First-principles data

[r²SCAN] AlScTi2 in No. 63: hull distance = 76 meV per atom, cohesive energy (E_coh) = 4.47 eV atom⁻¹, DOS at the Fermi level = 0.76 per eV per atom, γ_band = 7.20 mJ/(mol K²), mass per unit volume = 3.66 g cm⁻³
[r²SCAN] CaBe2Ge2-type As2Ni2Pr: hull distance = 0.0 meV per atom, DOS at the Fermi level = 0.35 per eV per atom, γ_band = 4.10 mJ/(mol K²), mass per unit volume = 8.11 g cm⁻³